DFT results

| Compound | Space group | System | Method | Result |
|---|---|---|---|---|
| Sr4AsNTe | Cmcm | - | HSE06 | high-frequency relative permittivity 6.54; refraction index 2.56; Δn 0.074; normal-incidence reflectance below the band gap 0.192; electronic polarizability 31.9 Å³ per formula unit |
| pentacopper silicide (Cu5Si) | R32, No. 155 | on the lattice of Cu5Ge | r2SCAN | density of states within about 0.2 eV of the Fermi energy 0.285 states/eV per atom |